Computed values

According to PBE, MgZrBr3Cl3 (space group P-31m) has a conventional cell volume (Z = 2) of 507.2 Å³ and a volume per atom of 31.70 Å³.

At the EAM (force field) level, Ta3Co3Cu4 (space group P3m1) shows a unit-cell volume of 132.5 Å³ and a number of atoms in the cell of 10.

At the r2SCAN level, MgHf2N3 (space group Cmmm) shows a cell volume (Z = 4) of 268.6 Å³.

According to PET-OMat-S (machine-learned potential), PdSi3 (space group Pmmn) has a unit cell volume of 120.9 Å³, a number of formula units Z of 2 and a volume per atom of 15.11 Å³.